Compound	Symmetry	Method	Result
BeLu2P2S	P-6m2, #187	r2SCAN	cell volume 141.6 Å³; number of formula units Z 1
MnFeCo3Pt3	P4mm, #99	PET-OMat-S (machine-learned potential)	volume of the unit cell 104.5 Å³; number of atoms in the cell 8
Co3O4 (cobalt(II,III) oxide)	Fd-3m, #227	r2SCAN	conventional cell volume (Z = 8) 520.8 Å³
Sn5Pb4Si3	P3m1	r2SCAN	unit cell volume 396.4 Å³; number of atoms in the cell 12
Kr (krypton)	Fm-3m, #225	PET-OMAD-S+D3(BJ) (machine-learned potential)	cell volume V (4 atoms) 550.7 Å³
RbAg(IO3)4	C2, #5	r2SCAN	conventional cell volume (Z = 2) 599.4 Å³
ilmenite-type zinc metasilicate	-	rigid-ion Morse (force field)	cell volume (hexagonal axes, Z = 6) 272.1 Å³; volume per atom 9.069 Å³
CrMoO6	P4/mmm, #123	PBEsol	unit-cell volume 101.1 Å³; number of formula units Z 1
Te (tellurium)	Pm-3m, #221	r2SCAN	cell volume (1 atom) 32.38 Å³; volume per atom 32.38 Å³
TiSi3C4	P3m1, #156	PBEsol	conventional cell volume (Z = 1) 87.57 Å³
In6PSb5	C222, #21	r2SCAN	cell volume V 802.7 Å³; number of formula units Z 2
Ca4CdO5	I4/m	r²SCAN+rVV10	volume of the unit cell (20 atoms) 269.2 Å³; volume per atom 13.46 Å³
CsKI2	Fm-3m, #225	r²SCAN+rVV10	unit cell volume 687.0 Å³; number of formula units Z 4
cubic perovskite strontium hafnate	-	MACE-MPA-0 (machine-learned potential)	volume of the conventional unit cell (Z = 1) 70.98 Å³; volume per atom 14.20 Å³
YFeNiGe2	I-4m2, #119	r2SCAN	unit cell volume 163.2 Å³; number of atoms in the cell 10
NiAu2Zn	P4mm, #99	PBEsol	unit cell volume 57.36 Å³; number of atoms in the cell 4